First-principles data

V6Cr5Rh in Immm; r²SCAN; DOS(E_F): 0.60 per eV per atom
Zr8Zn in I4/mmm, tetragonal; r²SCAN (remark: metallic, and in good metals electrons carry most of the heat); bulk-to-shear modulus ratio: 2.89; longitudinal elastic wave velocity (v_l): 4.48 km/s; transverse sound velocity: 2.18 km/s; Debye velocity: 2.45 km/s; Debye temperature: 259 K; minimum lattice thermal conductivity: 0.62 W m⁻¹ K⁻¹
Na3FeO3 in Cc; r2SCAN+U; compression modulus: 60 GPa
TiV9O25 in P-1; r2SCAN+U; shear elastic modulus: 32 GPa; Young's modulus E: 72 GPa
Rb2In2Sb2O in C2/m; r2SCAN+rVV10; effective mass of electrons along the crystallographic b axis: 0.12 mₑ; effective mass of electrons at an angle of 14° to [101]: 0.61 mₑ; effective mass of electrons at an angle of 17° to [10−1]: 1.0 mₑ
FrNa2PS4 in I-42m, tetragonal; r2SCAN+rVV10 shifted to the HSE06 gap; n_∞: 1.94; electronic part of the relative permittivity (ε_el): 3.75; 589 nm refractive index: 1.99; birefringence in the long-wavelength limit: 0.012; double refraction for 589 nm light: 0.013; Abbe coefficient: 24
RbSnSeS2 in P-1; r2SCAN+rVV10 shifted to the HSE06 gap; n (λ = 589 nm, E at 4° to b): 2.33; 589 nm refractive index along an indicatrix axis inclined at 22° to a: 2.55; principal index of refraction at λ = 589 nm with vibration direction 46° from c: 2.65
Fe5Zn in P4/mmm, tetragonal; PET-OMat-S (machine-learned potential); volume per atom: 12 Å³ per atom
Ca2LaRuC4 in C2/m, monoclinic; r²SCAN; stiffness coefficient c44: 23.9 GPa; stiffness coefficient c55: 46.6 GPa; stiffness coefficient c66: 13.5 GPa; stiffness coefficient c15: -47.3 GPa; stiffness coefficient c25: 6.5 GPa; stiffness coefficient c35: 21.2 GPa
Na2CeSnSe4 in P2/m; r2SCAN+rVV10; DOS(E_F): 0.93 per eV per atom
NaTa(BO3)2 in R-3, rhombohedral; r²SCAN; volume per atom: 11 Å³ per atom
K2WOCl5 in I4mm, tetragonal; r2SCAN+U+rVV10; EFG V_zz (O): -5.91 ×10²¹ V/m²; asymmetry parameter of the electric field gradient at O: 0.00; magnitude of e²qQ/h at the O site: 3.66 MHz; highest NQR transition frequency for O: 1.10 MHz